DFT results

InTiPt6 in P4/mmm, #123 by r2SCAN -> heat of formation -0.73 eV atom⁻¹